{"formula": "RbAsF6", "sg": "R-3, No. 148", "xc": "DFT-r2SCAN", "remark": "without LO-TO splitting", "highest phonon wavenumber at q = 0 (without LO–TO splitting) [cm-1]": 676}
{"formula": "MgGa2SiN4", "sg": "Pmn21, No. 31", "xc": "derived from a search for surface states (r2SCAN+rVV10)", "remark": "may differ on a face or cut of like energy", "fraction of the bulk semilocal band gap retained at the surface [%]": 79}
{"formula": "TaLi5Zn4", "sg": "P4/mmm, No. 123", "xc": "DFT-PBEsol", "volume [Å^3/atom]": 14.9}
{"formula": "spinel MnO2", "xc": "r2SCAN+U", "average self-force constant of Mn [N/m]": 465, "average self-force constant of O [N/m]": 249}